* PtSi in P63/mmc: r2SCAN average volume of platinum atoms by Bader partitioning 20.2 Å^3, average volume of silicon atoms by Bader partitioning 11.4 Å^3
* Bi2MnCrO6 in P1: r2SCAN+U average volume of bismuth atoms by Bader partitioning 17.6 Å^3, average volume of manganese atoms by Bader partitioning 8.0 Å^3, average volume of chromium atoms by Bader partitioning 7.7 Å^3, average volume of oxygen atoms by Bader partitioning 12.1 Å^3
* Mg4PtRh in C2/m: r2SCAN average volume of magnesium atoms by Bader partitioning 6.8 Å^3, average volume of rhodium atoms by Bader partitioning 37.6 Å^3, average volume of platinum atoms by Bader partitioning 38.2 Å^3
* Ce6CoPuSn2 in Fm-3m: r2SCAN average volume of cerium atoms by Bader partitioning 23.2 Å^3, average volume of plutonium atoms by Bader partitioning 19.8 Å^3, average volume of cobalt atoms by Bader partitioning 19.4 Å^3, average volume of tin atoms by Bader partitioning 41.9 Å^3
* AgI3V in R-3: r2SCAN+U+rVV10 average volume of silver atoms by Bader partitioning 23.6 Å^3, average volume of vanadium atoms by Bader partitioning 13.6 Å^3, average volume of iodine atoms by Bader partitioning 40.9 Å^3
* HoLaPdSe3 in P21/m: r2SCAN average volume of lanthanum atoms by Bader partitioning 21.8 Å^3, average volume of holmium atoms by Bader partitioning 15.5 Å^3, average volume of palladium atoms by Bader partitioning 19.4 Å^3, average volume of selenium atoms by Bader partitioning 29.5 Å^3
* Ac2CrMgO6 in P21/c: r2SCAN+U average volume of magnesium atoms by Bader partitioning 4.3 Å^3, average volume of chromium atoms by Bader partitioning 6.5 Å^3, average volume of actinium atoms by Bader partitioning 19.7 Å^3, average volume of oxygen atoms by Bader partitioning 12.1 Å^3
* CuLa2Sn2 in C2/m: r2SCAN average volume of lanthanum atoms by Bader partitioning 25.8 Å^3, average volume of copper atoms by Bader partitioning 19.3 Å^3, average volume of tin atoms by Bader partitioning 32.6 Å^3
* O2SrZn in Pnma: r2SCAN average volume of strontium atoms by Bader partitioning 15.8 Å^3, average volume of zinc atoms by Bader partitioning 10.7 Å^3, average volume of oxygen atoms by Bader partitioning 14.3 Å^3
* Ga2Ge2Mg in P-3m1: r2SCAN average volume of magnesium atoms by Bader partitioning 7.3 Å^3, average volume of gallium atoms by Bader partitioning 17.9 Å^3, average volume of germanium atoms by Bader partitioning 28.5 Å^3
* ScAu2Sn in Cmcm: r2SCAN average volume of scandium atoms by Bader partitioning 11.2 Å^3, average volume of gold atoms by Bader partitioning 24.5 Å^3, average volume of tin atoms by Bader partitioning 21.4 Å^3
* Cu5Au2Zn2 in C2: r2SCAN average volume of copper atoms by Bader partitioning 11.9 Å^3, average volume of gold atoms by Bader partitioning 18.7 Å^3, average volume of zinc atoms by Bader partitioning 11.5 Å^3
* Cl5HgKMg in C2/c: r2SCAN+rVV10 average volume of potassium atoms by Bader partitioning 21.8 Å^3, average volume of magnesium atoms by Bader partitioning 5.6 Å^3, average volume of mercury atoms by Bader partitioning 24.6 Å^3, average volume of chlorine atoms by Bader partitioning 32.0 Å^3
* Cs5F8Rb3 in R-3m: r2SCAN average volume of cesium atoms by Bader partitioning 35.4 Å^3, average volume of rubidium atoms by Bader partitioning 27.3 Å^3, average volume of fluorine atoms by Bader partitioning 18.3 Å^3
* Cu5Ni6Si in Cmmm: r2SCAN average volume of nickel atoms by Bader partitioning 11.0 Å^3, average volume of copper atoms by Bader partitioning 10.7 Å^3, average volume of silicon atoms by Bader partitioning 10.5 Å^3
* P4Pd2Sr3 in C2/m: r2SCAN average volume of strontium atoms by Bader partitioning 18.2 Å^3, average volume of palladium atoms by Bader partitioning 23.0 Å^3, average volume of phosphorus atoms by Bader partitioning 23.3 Å^3
* AlCsO8Se2 in P-3: r2SCAN average volume of cesium atoms by Bader partitioning 36.7 Å^3, average volume of aluminum atoms by Bader partitioning 3.2 Å^3, average volume of selenium atoms by Bader partitioning 8.1 Å^3, average volume of oxygen atoms by Bader partitioning 15.9 Å^3
* Ag5Ca2Zn5 in Pmmm: r2SCAN average volume of calcium atoms by Bader partitioning 14.6 Å^3, average volume of silver atoms by Bader partitioning 21.5 Å^3, average volume of zinc atoms by Bader partitioning 17.8 Å^3
* Ag3Co(NH3)2(CN)6 in C2/c: r2SCAN+rVV10 average volume of silver atoms by Bader partitioning 23.1 Å^3, average volume of cobalt atoms by Bader partitioning 7.7 Å^3, average volume of carbon atoms by Bader partitioning 10.5 Å^3, average volume of nitrogen atoms by Bader partitioning 19.3 Å^3, average volume of hydrogen atoms by Bader partitioning 3.9 Å^3
* C44H32 in P-1: r2SCAN+rVV10 average volume of carbon atoms by Bader partitioning 10.4 Å^3, average volume of hydrogen atoms by Bader partitioning 6.8 Å^3
* Cl8CsFe2Sn in C2/m: r2SCAN+U+rVV10 average volume of cesium atoms by Bader partitioning 39.0 Å^3, average volume of iron atoms by Bader partitioning 11.9 Å^3, average volume of tin atoms by Bader partitioning 24.4 Å^3, average volume of chlorine atoms by Bader partitioning 32.4 Å^3
* NSnSr3 in Cmmm: r2SCAN+rVV10 average volume of strontium atoms by Bader partitioning 21.3 Å^3, average volume of tin atoms by Bader partitioning 54.4 Å^3, average volume of nitrogen atoms by Bader partitioning 21.5 Å^3
* La2Sb in I4/mmm: r2SCAN+rVV10 average volume of lanthanum atoms by Bader partitioning 27.9 Å^3, average volume of antimony atoms by Bader partitioning 41.6 Å^3
* Cu2P8Se3I2 in Pbcm: r2SCAN+rVV10 average volume of copper atoms by Bader partitioning 15.0 Å^3, average volume of phosphorus atoms by Bader partitioning 21.3 Å^3, average volume of selenium atoms by Bader partitioning 32.1 Å^3, average volume of iodine atoms by Bader partitioning 43.6 Å^3
* AgAuCa in C2/m: r2SCAN average volume of calcium atoms by Bader partitioning 14.4 Å^3, average volume of silver atoms by Bader partitioning 24.4 Å^3, average volume of gold atoms by Bader partitioning 29.0 Å^3
* In2Po4Zn in I-4: r2SCAN+rVV10 average volume of zinc atoms by Bader partitioning 19.2 Å^3, average volume of indium atoms by Bader partitioning 27.1 Å^3, average volume of polonium atoms by Bader partitioning 44.7 Å^3
* AuSnTi2 in P4/mmm: r2SCAN average volume of titanium atoms by Bader partitioning 12.1 Å^3, average volume of gold atoms by Bader partitioning 25.1 Å^3, average volume of tin atoms by Bader partitioning 22.7 Å^3
* Br5CdCsSr in C2/c: r2SCAN+rVV10 average volume of cesium atoms by Bader partitioning 40.1 Å^3, average volume of strontium atoms by Bader partitioning 19.6 Å^3, average volume of cadmium atoms by Bader partitioning 21.5 Å^3, average volume of bromine atoms by Bader partitioning 44.8 Å^3
* At4EuO12Pd in C2: r2SCAN average volume of europium atoms by Bader partitioning 17.1 Å^3, average volume of palladium atoms by Bader partitioning 17.9 Å^3, average volume of astatine atoms by Bader partitioning 16.3 Å^3, average volume of oxygen atoms by Bader partitioning 13.8 Å^3
* At6Cs2KTh in P4/mmm: r2SCAN+rVV10 average volume of cesium atoms by Bader partitioning 49.9 Å^3, average volume of potassium atoms by Bader partitioning 20.1 Å^3, average volume of thorium atoms by Bader partitioning 26.9 Å^3, average volume of astatine atoms by Bader partitioning 65.1 Å^3
* Y2CoGa4Ge2 in I4/mmm: r2SCAN average volume of yttrium atoms by Bader partitioning 15.9 Å^3, average volume of cobalt atoms by Bader partitioning 13.9 Å^3, average volume of gallium atoms by Bader partitioning 16.2 Å^3, average volume of germanium atoms by Bader partitioning 27.6 Å^3
* h-HfPRu: r2SCAN average volume of hafnium atoms by Bader partitioning 12.5 Å^3, average volume of ruthenium atoms by Bader partitioning 16.2 Å^3, average volume of phosphorus atoms by Bader partitioning 16.0 Å^3